First-principles data

1. Cu3PSe4 (I-42m), Br on Se's site, in the growth that favours it most: r2SCAN with HSE06 band edges (remark: further charges may be stable) formation energy with the Fermi level at midgap 1.40 eV
2. Co₂CaO₄ (Cmcm): r2SCAN+U shifted to the HSE06 gap lowest photon energy with direct absorption coefficient α_dir ≥ 1 μm⁻¹ 2.93 eV, computed absorption onset energy minus bandgap 0.17 eV, lowest photon energy with direct absorption coefficient α_dir ≥ 10 μm⁻¹ 3.00 eV, absorption coefficient at 589 nm from direct transitions 0.00 per μm, theoretical maximum power conversion efficiency of a 0.5 μm thick solar cell from direct absorption 5.0 %